Calculated properties

When Pd14SbAs (Amm2) is calculated with r2SCAN, the electrons per atom (filled shells, Pd 4d) is 9.3, the band centre from the Fermi level (filled shells, Pd 4d) is -2.57 eV, the electrons per atom (filled shells, Sb 5s) is 1.5, the band centre from the Fermi level (filled shells, Sb 5s) is -10.48 eV, the electrons per atom (filled shells, Sb 5p) is 3.0 and the band centre from the Fermi level (filled shells, Sb 5p) is -5.00 eV.